AsPd₂Te (P6̄m2)
functional: PBEsol+DMFT
Sommerfeld coefficient γ: 4.564 mJ/(mol K²)

TaTiW₄ (Cmm2)
functional: PBEsol+DMFT
Sommerfeld coefficient γ: 14.532 mJ/(mol K²)

Co₃Cu₅Pt₄ (P3m1)
functional: PBEsol+DMFT
Sommerfeld coefficient γ: 109.22 mJ/(mol K²)

MnCoB2 (Pmc21), at 2 GPa
functional: PBEsol+DMFT
Sommerfeld coefficient γ: 16.512 mJ/(mol K²)

Ru₃Ti₂Y (P4/mmm)
functional: PBEsol+DMFT
Sommerfeld coefficient γ: 5.598 mJ/(mol K²)

NbCoNiAl (F-43m), +2% uniaxial strain along [111], other dimensions held
functional: PBEsol+DMFT
Sommerfeld coefficient γ: 18.596 mJ/(mol K²)

AgCa₂Ni₄P₃ (P4̄m2)
functional: PBEsol+DMFT
Sommerfeld coefficient γ: 17.76 mJ/(mol K²)

AsFLaRh (P4/nmm)
functional: PBEsol+DMFT
Sommerfeld coefficient γ: 5.284 mJ/(mol K²)